Computed values

crystal; symmetry; system; method; mean IS (vs. EuF₃) [mm/s]
orthorhombic EuAuSn intermetallic; Imm2; 151Eu nuclear gamma resonance (NGR) spectrum; r2SCAN; -9.9